orthorhombic SrFeO2Cl [Cmcm] was studied in r2SCAN+U, where its magnetic moment equals 0.00 μB/formula unit.
tetragonal Ac2MgNi2 [P4/mbm] was studied in r2SCAN, where its magnetic moment equals 0.00 μB/formula unit.
Within r2SCAN, tetragonal Rh5Ir3 [P4/mmm] is found to have a magnetic moment of 0.00 μB/formula unit.
monoclinic La2Bi9SnO2Se7 [Cm] was studied in r2SCAN, where its magnetic moment equals 0.00 μB/formula unit.
Within PBEsol+SOC, UGa [P-6m2] (remark: doubtful) is found to have a magnetic moment of 0.04 μB/formula unit.
tetragonal Y2MnNi4P3 [P-4m2] was studied in optB88-vdW+SOC (remark: other calculations of this phase find no net moment), where its magnetic moment equals 3.30 μB/formula unit.
Within r2SCAN, Nb3Tc [P4/mmm] is found to have a magnetic moment of 0.00 μB/formula unit.
Within r2SCAN, CaMgTe2 [R-3m] is found to have a magnetic moment of 0.00 μB/formula unit.
monoclinic Mn3ZnSSe3 [Pm] was studied in AM05 (remark: another spin order may be lower), where its magnetic moment equals 14.99 μB/formula unit.
Within PBE, rhombohedral MnCo3PbGa3 [R3] (remark: another spin order may be lower) is found to have a magnetic moment of 5.20 μB/formula unit.
Within r2SCAN, tetragonal ZrTaSb [I4/mmm] is found to have a magnetic moment of 0.00 μB/formula unit.
Within r2SCAN, tetragonal PtCuAl4 [P4/mmm] is found to have a magnetic moment of 0.00 μB/formula unit.
Within r2SCAN, rhombohedral NaAsVO4 [R-3] is found to have a magnetic moment of 0.00 μB/formula unit.
tetragonal In4GeS3 [I4/mmm] was studied in r2SCAN, where its magnetic moment equals 0.00 μB/formula unit.
Within r2SCAN+rVV10, hexagonal Cs2ScInBr6 [P-6m2] is found to have a magnetic moment of 0.00 μB/formula unit.
K2MnCl5Br [I4mm] was studied in optB88-vdW (remark: another spin order may be lower), where its magnetic moment equals 3.00 μB/formula unit.